According to LDA, HfTaC2 [P2/m] has a conventional cell volume of 135.2 Å³ and a number of formula units Z of 3. At the r²SCAN level, SrWBS5 [P-1, #2] shows a volume of the conventional unit cell (Z = 8) of 1440 Å³. According to GGA-PBEsol, the indium mercury bismuth antimonide InHgBi2Sb2 [Pm, #6] has a cell volume (Z = 1) of 176.1 Å³. According to GGA-PBE, the tin silicide Sn7Si [P3m1, #156] has a unit cell volume of 275.8 Å³, a number of formula units Z of 1 and a volume per atom of 34.48 Å³. At the GGA-PBEsol level, HfTaAsP [P-6m2] shows a cell volume of 139.2 Å³, a number of atoms in the cell of 8 and a volume per atom of 17.40 Å³. At the LDA level, the scandium tin selenide Sc2SnSe4 [C2/m, #12] shows a unit-cell volume (14 atoms) of 349.3 Å³. According to MACE-MPA-0 (machine-learned potential), tungsten diphosphide [C2/m, #12] has a unit-cell volume of 178.7 Å³ and a number of formula units Z of 4. At the PET-OMat-S (machine-learned potential) level, the calcium cobalt manganese germanide CaCoMnGe2 [I-4m2, #119] shows a unit cell volume of 170.7 Å³ and a number of atoms in the cell of 10. At the r²SCAN level, LuPb2AsS6 [P4/mmm, #123] shows a volume of the conventional unit cell of 246.3 Å³, a number of formula units Z of 1 and a volume per atom of 24.63 Å³. According to r²SCAN+rVV10, the mercury protactinium chloride HgPaCl2 [R-3m, #166] has a unit-cell volume (hexagonal axes) of 321.5 Å³ and a number of formula units Z of 3. According to HSE06+D3, CuPI5 [P21] has a volume of the conventional unit cell of 467.6 Å³ and a number of formula units Z of 2. At the TPSS level, the magnesium niobium boride MgNb2B6 [P6/mmm, #191] shows a unit cell volume of 83.15 Å³ and a number of atoms in the cell of 9. At the PBE+U level, the sodium silver iron oxide Na8Ag6Fe2O9 [P-3, #147] shows a conventional cell volume (25 atoms) of 378.8 Å³. At the r²SCAN level, Ba3ZnON2 [P4/mmm, #123] shows a unit cell volume of 154.6 Å³, a number of formula units Z of 1 and a volume per atom of 22.09 Å³. At the r²SCAN level, GdURu6C2 [Fm-3m] shows a conventional cell volume (40 atoms) of 567.6 Å³ and a volume per atom of 14.19 Å³. At the MACE-MPA-0 (machine-learned potential) level, Nb4CN3 [Pmm2, #25] shows a conventional cell volume (Z = 1) of 88.66 Å³ and a volume per atom of 11.08 Å³.